Calculated properties

TiW (space group #65) was studied in PBEsol, where its unit cell volume equals 62.57 Å³ and its number of formula units Z equals 2. LiBrO3 (space group P21) was studied in r2SCAN+rVV10, where its conventional cell volume equals 147.7 Å³, its number of atoms in the cell equals 10 and its volume per atom equals 14.77 Å³. SmPtSi (space group #109) was studied in r2SCAN, where its unit cell volume equals 249.1 Å³ and its number of formula units Z equals 4. Ba2ZrSnO6 (space group #225) was studied in PBE, where its cell volume (40 atoms) equals 591.0 Å³.